Compound  Space group  System  Method  Remark  Result  experimental value
NaAlGe2P4  I-4  -  HSE06  -  calculated direct band gap 1.60 eV; crystal density 3.04 g cm⁻³  -
RbNdIn2I6  R3  -  r²SCAN+rVV10  4f levels left out  calculated direct band gap 2.52 eV  -
Tl3TmY2Te6  C2/m  -  r²SCAN+rVV10  4f levels left out  calculated direct band gap 1.37 eV; calculated E_g (with SOC) 0.65 eV; calculated minimum vertical band gap in the presence of SOC 1.13 eV  -
C12H36AgBiI12N4  P-1  -  HSE06  -  calculated direct band gap 2.92 eV; calculated E_g (with SOC) 2.00 eV; calculated minimum vertical band gap in the presence of SOC 2.02 eV  -
TbHoO2Br2  P4mm  -  HSE06  4f levels left out  calculated direct band gap 5.57 eV  -
barite-type CaSO4  Pnma  -  HSE06  -  calculated direct band gap 8.16 eV; calculated E_g (with SOC) 8.14 eV  -
Li2CeSmSe4  P2/m  -  HSE06  4f levels left out  calculated direct band gap 2.35 eV  -
Tl2Se3  C2/c  -  HSE06  -  calculated direct band gap 1.29 eV; calculated E_g (with SOC) 0.98 eV; calculated minimum vertical band gap in the presence of SOC 1.16 eV  -
HgCd3S4  Pmn21  -  HSE06  -  calculated direct band gap 1.75 eV; calculated E_g (with SOC) 1.74 eV; calculated minimum vertical band gap in the presence of SOC 1.74 eV  -
C6H15N3OP2  P-3  -  HSE06  -  calculated direct band gap 5.55 eV; calculated E_g (with SOC) 5.53 eV  -
AgTaO3  R-3c  -  HSE06  -  calculated direct band gap 3.54 eV  -
TlGaO2  Ima2  -  HSE06  -  calculated direct band gap 3.39 eV; calculated E_g (with SOC) 3.06 eV; calculated minimum vertical band gap in the presence of SOC 3.19 eV  -
KMnCl4  C2/c  -  HSE06  -  calculated direct band gap 2.40 eV  -
Y6NiI10  P-1  -  r²SCAN+rVV10  -  calculated direct band gap 0.70 eV; calculated E_g (with SOC) 0.59 eV  -
C15H14N2OSe  P-1  -  HSE06  -  calculated direct band gap 2.64 eV; calculated E_g (with SOC) 2.56 eV  -
Cs3InSb2  Ibam  -  HSE06  -  calculated direct band gap 1.27 eV; calculated E_g (with SOC) 1.17 eV  -
CsCl-type TlCl  -  on the r2SCAN+rVV10 structure  QSGW  -  calculated direct band gap 4.28 eV  smallest direct gap = 3.42 eV
Zr2AtBr5  Amm2  -  r²SCAN+rVV10  -  calculated direct band gap 0.45 eV; calculated E_g (with SOC) 0.23 eV; calculated minimum vertical band gap in the presence of SOC 0.43 eV  -
NaLiTe  Pnma  -  HSE06  -  calculated direct band gap 3.13 eV; calculated E_g (with SOC) 2.89 eV  -
Sc3GaO6  R-3  -  HSE06  -  calculated direct band gap 6.38 eV; calculated E_g (with SOC) 6.27 eV; crystal density 4.40 g cm⁻³; ΔE vs. competing phases 13 meV atom⁻¹  -
CuHg2GaSe4  I-42m  -  HSE06  -  calculated direct band gap 0.48 eV; calculated E_g (with SOC) 0.38 eV  -
SrRh2(SeO3)4  P2/m  -  GW (G0W0 from r²SCAN)  -  calculated direct band gap 3.21 eV; Z factor at the valence band edge 0.74; quasiparticle renormalization factor Z at the CBM 0.76; calculated E_g (with SOC) 3.18 eV; calculated minimum vertical band gap in the presence of SOC 3.22 eV  -
caledonite (Pb5Cu2(CO3)(SO4)3(OH)6)  -  -  r²SCAN+U+rVV10  -  calculated direct band gap 2.76 eV; calculated E_g (with SOC) 2.70 eV  -
r-BS  -  -  HSE06  -  calculated direct band gap 4.27 eV  -